Computed values

SrO (space group P63/mmc, no. 194), started as P63/mmc / DFT-LDA (remark: doubtful: it includes the strain energy of another functional's geometry) / total energy with respect to the NaCl-type structure: 95.23 meV/atom